First-principles data

According to r²SCAN+U, CoPdF₆ (space group No. 148) (for T = 600 K) has a median mean free path of heat-carrying phonons of 14 nm, a median heat-carrier speed of 3.2 km/s and a median relaxation time τ of the heat carriers of 4.3 ps.
At the r²SCAN+U level, Mg₂VO₃ (space group No. 164) (for T = 300 K) shows a median mean free path of heat-carrying phonons of 27 nm, a median heat-carrier speed of 4.3 km/s and a median relaxation time τ of the heat carriers of 7.5 ps.
According to r2SCAN meta-GGA, LaNiSb (space group F-43m) (at 300 K) has a median mean free path of heat-carrying phonons of 3.9 nm, a median heat-carrier speed of 2.0 km/s and a median relaxation time τ of the heat carriers of 1.8 ps.
According to r2SCAN meta-GGA, LiMoRuGa (space group No. 216) (for T = 300 K) has a median mean free path of heat-carrying phonons of 57 nm, a median heat-carrier speed of 2.9 km/s and a median relaxation time τ of the heat carriers of 18 ps.
At the r2SCAN meta-GGA level, SrAg(SO4)2 (space group P-1) (at 300 K) shows a median mean free path of heat-carrying phonons of 5.7 nm, a median heat-carrier speed of 2.4 km/s and a median relaxation time τ of the heat carriers of 2.4 ps.
According to r2SCAN meta-GGA, Ag2CuTaS4 (space group Pmn21) (at 300 K) has a median mean free path of heat-carrying phonons of 13 nm, a median heat-carrier speed of 1.3 km/s and a median relaxation time τ of the heat carriers of 8.3 ps.
At the r2SCAN meta-GGA level, MgB₂O₄ (space group No. 15) (for T = 300 K) shows a median mean free path of heat-carrying phonons of 34 nm, a median heat-carrier speed of 5.5 km/s and a median relaxation time τ of the heat carriers of 5.4 ps.
According to r²SCAN+U, Mg₂MnHfO₆ (space group No. 146) (for T = 600 K) has a median mean free path of heat-carrying phonons of 34 nm, a median heat-carrier speed of 3.8 km/s and a median relaxation time τ of the heat carriers of 6.8 ps.